Computed values

BaSn(PO4)2 (R-3) by DFT (PBEsol) -> absolute ratio of negative- to positive-Grüneisen mode contributions to thermal expansion at room temperature (PBEsol) 0.0 %